DFT results

Pd₂Pt₈Ge (space group C2/m, #12); r2SCAN; unscreened free-carrier plasma energy ħω_p 3.44 eV; smallest principal Drude plasma energy ħω_p 3.24 eV; negative of the ratio of the real to the imaginary part of the permittivity at 633 nm 0.62; solar-weighted absorptance of an optically thick sample 27 %; daylight transmittance of a 10 nm film 17 %; bandwidth of hyperbolic dispersion 0.00 eV
Fm-3m BaO(100) on F-43m GaN(100); r2SCAN+rVV10; work of separation W_sep 1.80 J m-2; shortest nearest-neighbor distance across the interface 1.87 Å; interface dipole (ID) -2.47 eV
Nb₅Sb₄ (space group I4/m, #87); r2SCAN; energy below which phonons contribute half of the electrical resistivity at 77 K 13 meV
Sc₃MgN (space group Pm, #6); r2SCAN; density of states at the Fermi level 0.65 per eV per atom
InCrSbO₆ (space group P4₂nm, #102); r2SCAN+U; mean on-site interatomic force constant (IFC) for In 292 N/m; mean on-site interatomic force constant (IFC) for Cr 369 N/m; mean on-site interatomic force constant (IFC) for Sb 498 N/m; mean on-site interatomic force constant (IFC) for O 226 N/m
TlGaO₂(OH)₂ (space group Pmn2₁, #31); HSE06+D3; volume 9 A^3/atom
Tl₂GeS₃ (space group P1̄, #2), conduction electrons; HSE06 + spin-orbit coupling; maximum power factor per unit relaxation time (PF/τ) for Seebeck magnitudes ≥ 100 μV/K at room temperature 17 ×10¹⁰ W/(m K² s)
Cs₃Rb₃MnCl₈ (space group R3̄m, #166); r2SCAN+U+rVV10; electron effective mass m* 0.53 mₑ
B₂AsSb (space group P4̄m2, #115), [001] axis strained by -2.25%, remaining dimensions unchanged; DD-r2SCANH; computed band-gap energy 1.2 eV
K₄Cu₂AsSb (space group Amm2, #38); HSE06; volume 31 A^3/atom
Mg₄In₅Al (space group P4/mmm, #123); r2SCAN; formation enthalpy -0.1 eV/atom
CaMgP₂Se₆ (space group R3, #146), two-dimensional (2D) nanosheet, thickness 1 layer; r2SCAN+D3(BJ); computed minimum direct band gap 2.518 eV
In₂B (space group C2/m, #12); r2SCAN; volume 21 A^3/atom
CrZrTaO6 (space group P42nm); r2SCAN+U and HSE06 (remark: signs depend on the cell's orientation); piezoelectric coefficient d15 -3.1 pC/N; piezoelectric coefficient d31 -0.9 pC/N; piezoelectric coefficient d33 0.1 pC/N
chalcopyrite copper gallium telluride (space group I4̄2d, #122), nickel substitutional on copper (NiCu), optimal growth conditions for forming the defect; r2SCAN+rVV10 with HSE06 band edges; defect formation energy with E_F halfway between the VBM and CBM 0.55 eV
TaSi₂ deposited on H-terminated diamond (111); r2SCAN with HSE06 band edges (remark: this method failed its lab check); Φ_Bn 4.74 eV; Φ_Bp 0.55 eV
AgRuTaO5 (space group Pc); r2SCAN; density 8.24 g/cc; formation energy ΔE_cp relative to the most competing phases 42 meV/atom; cohesive energy (E_coh) 5.72 eV/atom
dhcp iron monohydride; r2SCAN; bulk modulus (K) 149 GPa [experimental value: FeH (phase not stated): bulk modulus = 121 GPa (298 K, DAC XRD compression)]
potassium tetrabromoaluminate (space group Pnna, #52), T = 300 K; r2SCAN+rVV10; median phonon mean free path for heat conduction 4.9 nm; median group velocity of heat-carrying phonons 1.1 km s⁻¹; median relaxation time of heat-carrying phonons 4.1 ps
Ca₄SbTe₃ (space group Pm3̄m, #221); r2SCAN+rVV10; antimony 5s occupation number per atom 1.8; antimony 5s band centre (filled states only, Fermi level at zero) -7.91 eV; antimony 5p occupation number per atom 4.6; antimony 5p band centre (filled states only, Fermi level at zero) -0.67 eV; tellurium 5s occupation number per atom 1.8; tellurium 5s band centre (filled states only, Fermi level at zero) -10.24 eV
orthorhombic perovskite lanthanum chromite; r2SCAN+U; VB1–VB2 splitting in the spin channel of the VBM 0.00 eV
In2Te3 (space group I41md), electrons; r2SCAN + spin-orbit coupling; Seebeck coefficient (1e+18 cm⁻³ doping, 300 K) -508 uV/K; Seebeck coefficient (1e+19 cm⁻³ doping, 300 K) -312 uV/K; Seebeck coefficient (1e+20 cm⁻³ doping, 300 K) -138 uV/K; Seebeck coefficient (1e+21 cm⁻³ doping, 300 K) -41 uV/K
CoNb2Se6 (space group C2/m); r2SCAN+rVV10; magnitude of C_Q(Nb) 19.6 MHz; maximum niobium nuclear quadrupole resonance (NQR) frequency 3.25 MHz
Mg₅Pd₂Ga₅ (space group C2/m, #12), (312̄) face; r2SCAN; WF 3.9 eV
amorphous Y₀.₈₁Al₀.₁₉O₁.₅; r2SCAN+rVV10 (remark: a learned potential made the glass); harmonic lattice specific heat C_V at 500 K 0.558 J/(g K); harmonic lattice specific heat C_V at 600 K 0.574 J/(g K)
Cd₂Sn₂As₃P (space group C2, #5); r2SCAN+rVV10; 44 component of the elastic stiffness tensor in Voigt notation 35.6 GPa; 55 component of the elastic stiffness tensor in Voigt notation 23.4 GPa; 66 component of the elastic stiffness tensor in Voigt notation 37.4 GPa; 15 component of the elastic stiffness tensor in Voigt notation -9.9 GPa; 25 component of the elastic stiffness tensor in Voigt notation 0.5 GPa; 35 component of the elastic stiffness tensor in Voigt notation 9.5 GPa
InSbS (space group C2/m, #12), p-type transport; r2SCAN + spin-orbit coupling (remark: The undoped crystal's own electrons and holes change the coefficient by 10 μV/K or more up to 10¹⁸ per cm³ at 900 K, and the second set's often at heavier doping and lower temperature too. Those values hang on the gap, and on giving electrons and holes the same relaxation time. r2SCAN usually makes a gap too narrow. HSE06 gives these bands a gap of 1.34 eV); highest power factor normalised by the relaxation time at room temperature 5.9 ×10¹⁰ W/(m K² s); highest power factor normalised by the relaxation time at 600 K 15 ×10¹⁰ W/(m K² s); highest power factor normalised by the relaxation time at 900 K 26 ×10¹⁰ W/(m K² s)
Sc2InGe (space group P21/m); r2SCAN; magnitude of C_Q(Ge) 27.0 MHz; maximum germanium nuclear quadrupole resonance (NQR) frequency 4.47 MHz
ZnIn2SnSb4 (space group I-42m); r2SCAN+rVV10; magnitude of C_Q(Sb) 244 MHz; maximum antimony nuclear quadrupole resonance (NQR) frequency 69.8 MHz
SrSiH6 (space group R-3m); r2SCAN; V_zz at the H nucleus 1.00 ×10²¹ V/m²; H-site field-gradient asymmetry parameter 0.30; magnitude of C_Q(H) 0.069 MHz; maximum hydrogen nuclear quadrupole resonance (NQR) frequency 0.057 MHz
Ti₂GaC (space group R3m, #160); PET-MAD-S 1.6 (machine-learned potential); G_Hill 95.94 GPa; Hill Young's modulus E_H 232.9 GPa; elastic tensor component C11 274.6 GPa; elastic tensor component C12 71.38 GPa; elastic tensor component C13 69.03 GPa; elastic tensor component C33 253.1 GPa
La₄PdIn (space group C2/c, #15); r2SCAN; mean Bader basin volume V_Bader of La 30.1 Å^3; mean Bader basin volume V_Bader of Pd 27.0 Å^3; mean Bader basin volume V_Bader of In 39.4 Å^3